Calculated properties

YMgCu4 [F-43m] was studied in DFT-r2SCAN, where its unscreened plasma energy ħω_pl equals 4.7 eV, its rms electron speed at EF equals 0.57 ×10⁶ m/s, its total DOS at the Fermi level (both spins) equals 0.39 per eV per atom, its λe-ph equals 0.25, its transport electron-phonon coupling constant equals 0.25 and its energy below which phonons contribute 50% of the transport coupling constant λtr equals 16 meV.
orthorhombic perovskite SrNbO3 was studied in DFT-r2SCAN, where its plasma energy ħω_p along a equals 4.7 eV, its Drude plasma frequency along b equals 4.7 eV and its ωp (E ∥ c) equals 4.6 eV.
4H-Au [P63/mmc] was studied in DFT-r2SCAN, where its unscreened plasma energy ħω_pl equals 9.0 eV, its rms electron speed at EF equals 1.41 ×10⁶ m/s, its ħω_ln equals 8.4 meV, its λ-weighted rms phonon frequency √⟨ω²⟩ equals 9.8 meV, its electron-phonon coupling constant λ times mean square phonon energy equals 22 meV² and its phonon energy at 50% of the integrated e-ph coupling strength λ equals 8.6 meV. Measurements on Au (Fm-3m) find a plasma energy of 8.6 eV (Drude model).
Within DFT-r2SCAN, Sc2SbSe [Pmmn] is found to have an unscreened plasma energy ħω_pl of 3.3 eV, an rms electron speed at EF of 0.47 ×10⁶ m/s, a ħω_ln of 20 meV, a λ-weighted rms phonon frequency √⟨ω²⟩ of 22 meV, an electron-phonon coupling constant λ times mean square phonon energy of 100 meV² and a phonon energy at 50% of the integrated e-ph coupling strength λ of 24 meV.
Within PBEsol+SOC, Ni2HfGa [Fm-3m] is found to have an unscreened plasma energy ħω_pl of 4.2 eV, an rms electron speed at EF of 0.36 ×10⁶ m/s, a total DOS at the Fermi level (both spins) of 0.71 per eV per atom, a λe-ph of 0.87, a transport electron-phonon coupling constant of 0.94 and an energy below which phonons contribute 50% of the transport coupling constant λtr of 7.2 meV.
Ti3GeN2 [P63/mmc] was studied in DFT-r2SCAN, where its unscreened plasma energy ħω_pl equals 3.6 eV, its rms electron speed at EF equals 0.37 ×10⁶ m/s, its total DOS at the Fermi level (both spins) equals 0.42 per eV per atom, its λe-ph equals 0.53, its transport electron-phonon coupling constant equals 0.57 and its energy below which phonons contribute 50% of the transport coupling constant λtr equals 31 meV.
Heusler MgPd2Sb was studied in PBEsol+SOC, where its unscreened plasma energy ħω_pl equals 5.6 eV, its rms electron speed at EF equals 0.79 ×10⁶ m/s, its ħω_ln equals 7.2 meV, its λ-weighted rms phonon frequency √⟨ω²⟩ equals 10 meV, its electron-phonon coupling constant λ times mean square phonon energy equals 68 meV² and its phonon energy at 50% of the integrated e-ph coupling strength λ equals 6.7 meV.
Ni2ZrSn [Fm-3m] was studied in PBEsol+SOC, where its unscreened plasma energy ħω_pl equals 3.9 eV, its rms electron speed at EF equals 0.42 ×10⁶ m/s, its ħω_ln equals 8.1 meV, its λ-weighted rms phonon frequency √⟨ω²⟩ equals 11 meV, its electron-phonon coupling constant λ times mean square phonon energy equals 85 meV² and its phonon energy at 50% of the integrated e-ph coupling strength λ equals 7.7 meV.
β-LiSn was studied in DFT-r2SCAN, where its plasma energy ħω_p along a equals 4.8 eV and its ωp (E ∥ c) equals 4.9 eV.
LaMgPd [P-62m] was studied in DFT-r2SCAN, where its plasma energy ħω_p along a equals 2.8 eV and its ωp (E ∥ c) equals 3.6 eV.
NiAs-type NiPo was studied in DFT-r2SCAN, where its unscreened plasma energy ħω_pl equals 6.3 eV, its rms electron speed at EF equals 0.69 ×10⁶ m/s, its total DOS at the Fermi level (both spins) equals 0.65 per eV per atom, its λe-ph equals 0.44, its transport electron-phonon coupling constant equals 0.46 and its energy below which phonons contribute 50% of the transport coupling constant λtr equals 12 meV.
Ru7B3 [P6_3mc] was studied in DFT-r2SCAN, where its plasma energy ħω_p along a equals 2.6 eV and its ωp (E ∥ c) equals 3.0 eV.